DFT results

crystal  symmetry  theory  Drude plasma frequency calculated with r2SCAN [eV]  r2SCAN square-wire resistivity ρ (w = 8 nm, T = 300 K) [uOhm cm]  phonon contribution to the resistivity at 77 K (Ziman formula, r2SCAN meta-GGA) [uOhm cm]  r2SCAN Drude scattering time τ at room temperature [fs]  phonon-limited (1/ρ)(dρ/dT) at room temperature from r2SCAN [% per K]  resistivity anisotropy ρ_max/ρ_min
Y2IrGa  P21/m  DFT (r2SCAN)  3.22  74.0  14.26  6.6  0.347  2.01
La2Al7  P-3m1  DFT (r2SCAN)  3.87  42.0  3.80  12.1  0.374  2.01